Computed values

r²SCAN+rVV10, against HSE06's band edges gives an As-on-Te substitution in ordered Mg0.75Hg0.25Te in P-43m, No. 215 a defect acceptor level above the valence band edge of 0.61 eV, a depth ΔE of the deepest defect level from the closer of Ec and Ev of 0.61 eV, a defect emission peak energy of 1.01 eV and a classical energy barrier to non-radiative capture at the defect of 0.69 eV.